{"compound": "PtNi2CoSc4", "space_group": "R-3m, no. 166", "method": "r²SCAN", "density of states at the Fermi level with spin-orbit coupling [per eV per atom]": 0.45, "SOC-corrected cohesive energy [eV per atom]": 5.02}
{"compound": "In3GaTe10", "space_group": "Cm", "method": "r²SCAN+D3(BJ)", "mean atomic volume [A^3/atom]": 34.4}
{"compound": "HgCa3", "space_group": "Pnma, no. 62", "method": "r²SCAN", "bulk modulus B0 [GPa]": 25}
{"compound": "K2NaNbO4", "space_group": "I-4", "method": "HSE", "theoretical Eg^dir [eV]": 5.482}
{"compound": "ferroelectric tin thiohypodiphosphate", "method": "HSEsol", "theoretical Eg (direct) [eV]": 2.63}
{"compound": "neodymium oxysulfide", "space_group": "P-3m1, no. 164", "system": "CB electrons", "method": "r²SCAN + SOC", "Seebeck coefficient S at T = 900 K and doping concentration 1e+18 cm⁻³ [μV K⁻¹]": -646, "Seebeck coefficient S at T = 900 K and doping concentration 1e+19 cm⁻³ [μV K⁻¹]": -448, "Seebeck coefficient S at T = 900 K and doping concentration 1e+20 cm⁻³ [μV K⁻¹]": -255, "Seebeck coefficient S at T = 900 K and doping concentration 1e+21 cm⁻³ [μV K⁻¹]": -100}
{"compound": "BiCu2LaO2Se2", "space_group": "P4mm, no. 99", "system": "(100) in-plane biaxial strain of +1%", "method": "HSE", "remark": "without LO-TO splitting", "maximum zone-center phonon frequency (no LO-TO splitting) [cm^-1]": 439}
{"compound": "CaV2O6", "space_group": "C2/m", "system": "+0.5% uniaxial strain along [001]", "method": "HSE06+BSE", "lowest direct exciton binding energy [eV]": 1.808, "energy of the first bright exciton [eV]": 2.708, "RI at 589 nm (incl. excitons)": 2.131}
{"compound": "CdAt", "space_group": "P-3m1, no. 164", "method": "HSE", "theoretical Eg (direct) [eV]": 1.49, "theoretical band gap in the presence of spin-orbit coupling [eV]": 0.91, "theoretical lowest direct energy gap with spin–orbit effects [eV]": 0.91}
{"compound": "Sn4SrTe5", "space_group": "Immm, no. 71", "method": "HSE06 + SOC", "Seebeck coefficient Sc of the undoped material at 300 K [μV K⁻¹]": 158, "Seebeck coefficient Sc of the undoped material at 600 K [μV K⁻¹]": 85, "Seebeck coefficient Sc of the undoped material at 900 K [μV K⁻¹]": 34}
{"compound": "Mo3NiPtN", "space_group": "P213", "method": "r²SCAN", "free-carrier plasma frequency [eV]": 1.42, "Fermi velocity vF (rms) [×10⁵ m/s]": 2.05, "interconnect figure of merit ρλ [×10⁻¹⁶ Ω m²]": 53.2}
{"compound": "GeP2S6", "space_group": "R3, no. 146", "method": "HSE06 + SOC", "intrinsic Seebeck coefficient along the a axis at 900 K [μV K⁻¹]": -198, "Seebeck coefficient Sc of the undoped material at 900 K [μV K⁻¹]": -647}
{"compound": "Bi2FeO7Se2Cl3", "space_group": "P21/m, no. 11", "method": "HSE", "highest Fe on-site moment magnitude within atom-centered spheres [μ_B]": 4.02}
{"compound": "Cd4TeSe3", "space_group": "Pmm2, no. 25", "method": "a thermal average over PBEsol's bands (fitted to HSE06's)", "n-type conductivity effective mass from HSE06 bands [m₀]": 0.116}
{"compound": "AlMnPd2", "space_group": "P4/mmm, no. 123", "method": "r²SCAN", "nearest-neighbour bond length d(Pd–Al) [Å]": 2.67, "nearest-neighbour bond length d(Pd–Mn) [Å]": 2.67}
{"compound": "B1 lead telluride", "method": "r²SCAN0", "elastic constant C33 [GPa]": 119, "elastic constant C44 [GPa]": 16.5, "elastic constant C66 [GPa]": 16.5, "measured": "C44 13.43 GPa (rock salt, 300 K)"}